crystal & symmetry & case & theory & remark & result \\
\hline
orthorhombic BaTe2 & Pnma, No. 62 & free carriers (electrons) & r²SCAN with spin–orbit coupling & The undoped crystal's own electrons and holes change the coefficient by 10 μV/K or more up to 10¹⁸ per cm³ at 600 K and up to 10¹⁹ at 900 K, and the second set's often at heavier doping and lower temperature too. Those values hang on the gap, and on giving electrons and holes the same relaxation time. r2SCAN usually makes a gap too narrow. HSE06 gives these bands a gap of 0.76 eV & S at carrier concentration 1e+18 cm⁻³ and T = 300 K -518 μV K⁻¹; S at carrier concentration 1e+19 cm⁻³ and T = 300 K -322 μV K⁻¹; S at carrier concentration 1e+20 cm⁻³ and T = 300 K -135 μV K⁻¹; S at carrier concentration 1e+21 cm⁻³ and T = 300 K -29 μV K⁻¹ \\
trigonal GaSrGeH & P3m1, No. 156 & free carriers (electrons) & HSE06 with spin–orbit coupling & - & S at carrier concentration 1e+18 cm⁻³ and T = 300 K -503 μV K⁻¹; S at carrier concentration 1e+19 cm⁻³ and T = 300 K -307 μV K⁻¹; S at carrier concentration 1e+20 cm⁻³ and T = 300 K -127 μV K⁻¹; S at carrier concentration 1e+21 cm⁻³ and T = 300 K -28 μV K⁻¹ \\
CsCl-type IrSc & - & hole transport & r²SCAN with spin–orbit coupling & The undoped crystal's own electrons and holes change the coefficient by 10 μV/K or more up to 10²⁰ per cm³ at 300 K, up to 10²¹ at 600 K and up to 10²¹ at 900 K, and the second set's often at heavier doping and lower temperature too. Those values, of which some even have their sign reversed, hang on the overlap, and on giving electrons and holes the same relaxation time. HSE06 gives these bands no gap & S at carrier concentration 1e+18 cm⁻³ and T = 300 K 10 μV K⁻¹; S at carrier concentration 1e+19 cm⁻³ and T = 300 K 10 μV K⁻¹; S at carrier concentration 1e+20 cm⁻³ and T = 300 K 10 μV K⁻¹; S at carrier concentration 1e+21 cm⁻³ and T = 300 K 10 μV K⁻¹ \\
2H-LiNbS2 & P63/mmc & electrons & HSE06 with spin–orbit coupling & - & S at carrier concentration 1e+18 cm⁻³ and T = 300 K -571 μV K⁻¹; S at carrier concentration 1e+19 cm⁻³ and T = 300 K -374 μV K⁻¹; S at carrier concentration 1e+20 cm⁻³ and T = 300 K -188 μV K⁻¹; S at carrier concentration 1e+21 cm⁻³ and T = 300 K -64 μV K⁻¹ \\
tetragonal AgTbSe2 & I41md, No. 109 & free carriers (electrons) & r²SCAN with spin–orbit coupling & The undoped crystal's own electrons and holes change the coefficient by 10 μV/K or more up to 10¹⁸ per cm³ at 900 K, and the second set's often at heavier doping and lower temperature too. Those values hang on the gap, and on giving electrons and holes the same relaxation time. r2SCAN usually makes a gap too narrow. In the DFT code and without spin-orbit coupling, HSE06 gives these bands a gap of 1.43 eV & S at carrier concentration 1e+18 cm⁻³ and T = 300 K -303 μV K⁻¹; S at carrier concentration 1e+19 cm⁻³ and T = 300 K -128 μV K⁻¹; S at carrier concentration 1e+20 cm⁻³ and T = 300 K -43 μV K⁻¹; S at carrier concentration 1e+21 cm⁻³ and T = 300 K -56 μV K⁻¹ \\
In3GaO6 & Ia-3 & electrons & HSE06 with spin–orbit coupling & - & S at carrier concentration 1e+18 cm⁻³ and T = 300 K -305 μV K⁻¹; S at carrier concentration 1e+19 cm⁻³ and T = 300 K -129 μV K⁻¹; S at carrier concentration 1e+20 cm⁻³ and T = 300 K -34 μV K⁻¹ \\
tetragonal GeTe2 & I-42d, No. 122 & free carriers (electrons) & HSE06 with spin–orbit coupling & - & S at carrier concentration 1e+18 cm⁻³ and T = 300 K -440 μV K⁻¹; S at carrier concentration 1e+19 cm⁻³ and T = 300 K -245 μV K⁻¹; S at carrier concentration 1e+20 cm⁻³ and T = 300 K -86 μV K⁻¹; S at carrier concentration 1e+21 cm⁻³ and T = 300 K -23 μV K⁻¹ \\
chalcopyrite GaAlAs2 & I-42d & holes & r²SCAN with spin–orbit coupling & - & S at carrier concentration 1e+18 cm⁻³ and T = 300 K 467 μV K⁻¹; S at carrier concentration 1e+19 cm⁻³ and T = 300 K 274 μV K⁻¹; S at carrier concentration 1e+20 cm⁻³ and T = 300 K 116 μV K⁻¹; S at carrier concentration 1e+21 cm⁻³ and T = 300 K 46 μV K⁻¹ \\